Simulation summary

We ran r²SCAN on hexagonal Yb₅Pb₃ (space group P6₃/mcm) and found that its interband part of Im ε(ω) at a photon energy of 3 eV is 11 and its interband part of Im ε(ω) at a photon energy of 5 eV is 7.2. We ran r²SCAN on orthorhombic Sr₂BiVO₆ (space group Cmc2₁) and found that its electron effective mass along a is 6.1 m_0, its conduction-band effective mass along c is 27 m_0 and its b-axis electron effective mass is 36 m_0. We ran r²SCAN on Mn2NiIn (space group F-43m) and found that its Drude plasma frequency is 4.46 eV, its rms Fermi velocity ⟨v_F²⟩^(1/2) is 4.98 ×10⁵ m/s, its electrical resistivity times electron MFP is 12.8 ×10⁻¹⁶ Ω m² and its transport spin polarization is -21 %. When Mg5Se2STe2 (space group Cm) is calculated with revTPSS (remark: doubtful: it includes the strain energy of another functional's geometry), the formation energy from the elements is -1.16 eV atom⁻¹. We ran r²SCAN on monoclinic ScPt₂Si₃ (space group C2/m) and found that its avg. Bader charge (Sc) is 1.67 e, its avg. Bader charge (Pt) is -1.93 e and its avg. Bader charge (Si) is 0.73 e. We ran r²SCAN on Mg2Pb4TeSSe4 (space group C2/m) and found that its lowest zone-center optical phonon frequency (negative if imaginary) is -48.99 cm^-1. When the N self-interstitial in h-boron nitride is calculated with HSE, the ZPL position for electron capture by a center of charge 0 is 3.51 eV, the dFC (electron capture, initial charge state 0) is 1.39 eV, the PL band maximum ħω_max for radiative capture of a CBM electron in charge state 0 is 2.12 eV and the photoluminescence linewidth at room temperature for recombination of a conduction-band electron with the defect in charge state 0 is 0.82 eV. We ran r²SCAN on rhombohedral SrAgGeNbO₆ (space group R3) and found that its density ρ is 6.55 g/cc, its E_hull (compound itself excluded from the hull) is 64 meV/atom and its cohesive energy Ec is 5.48 eV atom⁻¹. When hexagonal Ti₄Ga₃ (space group P6₃/m) is calculated with r²SCAN, the Drude plasma frequency is 1.83 eV, the rms Fermi velocity ⟨v_F²⟩^(1/2) is 1.83 ×10⁵ m/s, the electrical resistivity times electron MFP is 30.2 ×10⁻¹⁶ Ω m², the smallest intraband plasma frequency is 1.58 eV, the maximum plasma frequency is 2.23 eV and the ρλ product along the best axis is 21.3 ×10⁻¹⁶ Ω m². We ran rev-vdW-DF2 on CsCl-type zirconium cobalt and found that its spin contribution to the Zr magnetic moment is 0.00 Bohr magnetons and its spin contribution to the Co magnetic moment is 0.58 Bohr magnetons. We ran r²SCAN on Zr2Ni9Ge (space group P4/mmm) and found that its volume-normalised absorption cross-section of a small spherical particle in water over 400–700 nm is 11 μm²/μm³ and its volume-normalised absorption cross-section of a small spherical particle in water over 700–1350 nm is 2.4 μm²/μm³. When tetragonal Zr₂TiNi₄Sb₄ (space group I-42m) (T = 300 K) is calculated with r²SCAN, the Λ_median of heat-carrying phonons is 64 nm, the median phonon group velocity (heat-carrying modes) is 2.8 km/s and the median lifetime of heat-carrying phonons is 20 ps. We ran r²SCAN on hexagonal TiIrZn (space group P6₃/mmc) and found that its density ρ is 11.67 g/cc, its E_hull (compound itself excluded from the hull) is 182 meV/atom, its cohesive energy Ec is 4.95 eV atom⁻¹ and its DOS(EF) is 0.68 per eV per atom. We ran r²SCAN+rVV10 with HSE06 band edges on the BaNb₂O₆(021) (C222₁)/AlInP₂(100) (P-4m2) [zincblende (110)] interface and found that its valence band offset (film relative to the substrate) is -3.80 eV and its conduction band offset (film relative to the substrate) is -1.64 eV. When an In₀.₂₅Ga₀.₇₅As/Ge₀.₉₀₆₂₅Sn₀.₀₉₃₇₅ heterostructure, coherently strained to (110)-oriented Ge is calculated with HSE06+SOC (remark: this method failed a lab check: barrier for electrons), the conduction band offset (second layer relative to the first layer) is 0.0252 eV. When monoclinic Hf₂Pd₃Au₄ (space group C2/m) is calculated with r²SCAN, the real dielectric function ε1(633 nm) is 8.3 and the dielectric loss factor ε″ at 633 nm wavelength is 19. When Al substituting for Si in triclinic lanthanum pyrosilicate (space group P1) (Wyckoff position 1a at (0.58, 0.44, 0.36), chemical potentials most favourable to the defect) is calculated with r²SCAN with HSE06 band edges, the formation energy in the +2 charge state with the Fermi level at the valence band maximum is 0.47 eV, the formation energy in the 0 charge state with the Fermi level at the valence band maximum is 1.50 eV and the formation energy in the -1 charge state with the Fermi level at the valence band maximum is 2.82 eV. We ran PET-MAD-S 1.6 (machine-learned potential) on Sc3As2S (space group Immm) (-2% biaxial strain in the (100) plane) and found that its lowest zone-center optical phonon frequency (negative if imaginary) is 108.8 cm^-1. We ran r²SCAN on Li2PdRh2O6 (space group C2/m) and found that its electron effective mass at 7° from [101] is 1.4 m_0, its b-axis electron effective mass is 1.6 m_0 and its electron effective mass at 5° from [10−1] is 6.3 m_0. We ran r²SCAN on V5Ge2B (space group I4/mcm) and found that its formation energy from the elements is -0.50 eV atom⁻¹. We ran MACE-MPA-0 (machine-learned potential) on TiSn2O6 (space group P-31m) (on the lattice of ZrSn2O6) and found that its incompressibility is 123 GPa. We ran r²SCAN on monoclinic GeWO₄ (space group C2/m) and found that its formation energy from the elements is -1.94 eV atom⁻¹. We ran r²SCAN+rVV10 on rhombohedral Cs₄BaSn₃Se₉ (space group R3) and found that its EFG tensor eigenvalue Vzz for Ba is -2.12 ×10²¹ V/m², its electric field gradient asymmetry η at the barium nucleus is 0.00, its size of the Ba NMR quadrupolar coupling CQ is 12.1 MHz, its highest nuclear quadrupole resonance frequency of barium is 6.04 MHz, its EFG tensor eigenvalue Vzz for Sn is 9.74 ×10²¹ V/m² and its electric field gradient asymmetry η at the tin nucleus is 0.82. We ran r²SCAN+rVV10 on the InGaP₂(001) (P-4m2) [zincblende (100)]/ZnSiAs₂(100) (I-42d) interface, fit 4 and found that its closest approach of atoms across the junction is 2.32 Å and its interfacial dipole step Δ_dip is 0.36 eV.